Calculated properties

Formula, Space group, Theory, Unit cell volume [Å³], Number of formula units Z
monoclinic K5CuO4, C2/c, r²SCAN+U, 787.2, 4